GdGaO$_{3}$ (Pm$\bar{3}$m) was studied in MACE-MPA-0 (machine-learned potential), where its longitudinal speed of sound in a polycrystal equals 6.155 km/s, its transverse speed of sound in a polycrystal equals 3.308 km/s and its elastic Debye temperature equals 487.6 K.

Within PBEsol, PbCd$_{5}$Te$_{3}$S$_{3}$ (P1) is found to have a longitudinal speed of sound in a polycrystal of 3.240 km/s, a transverse speed of sound in a polycrystal of 1.442 km/s and an elastic Debye temperature of 155.6 K.

Within PBEsol, Zr4Pt4PbGeSn2 (Cm) is found to have a longitudinal speed of sound in a polycrystal of 4.606 km/s, a transverse speed of sound in a polycrystal of 2.432 km/s and an elastic Debye temperature of 293.7 K.